Simulation summary

r2SCAN+D4 run on AlCu3 in R-3m finished: cell volume (hexagonal axes, 12 atoms) = 143.0 Å³
PBEsol run on Rb2LaLuTe4 in P2/m finished: cell volume = 298.2 Å³, number of formula units Z = 1
PBEsol run on Hf3Au4 in R-3, no. 148 finished: cell volume (hexagonal axes, 42 atoms) = 786.8 Å³
r2SCAN run on NaRh6As4 in P-6m2, no. 187 finished: cell volume (11 atoms) = 168.1 Å³
r2SCAN run on LiAgPb2Br6 in R3 finished: cell volume (hexagonal axes, Z = 3) = 930.5 Å³
PET-MAD-S 1.6 (machine-learned potential) run on Al3B2N5 in R3m, no. 160 finished: cell volume (hexagonal axes) = 259.0 Å³, number of atoms in the cell = 30
AM05 run on RbCuZrSe3 in Cmcm, no. 63 finished: cell volume (24 atoms) = 603.6 Å³
r2SCAN run on Zn3S2Se in Cmc2_1, no. 36 finished: cell volume = 494.1 Å³, number of atoms in the cell = 24
r2SCAN run on ScIr3H in Pm-3m finished: cell volume (Z = 1) = 62.60 Å³
r2SCAN run on BaCu3Ga5 in P2_1/m, no. 11 finished: cell volume (72 atoms) = 1271 Å³
r2SCAN run on Ag6ZnAl in P-6m2, no. 187 finished: cell volume (Z = 1) = 132.2 Å³, volume per atom = 16.53 Å³
r2SCAN run on Zr2Si3S in Cmcm, no. 63 finished: cell volume = 407.0 Å³, number of formula units Z = 4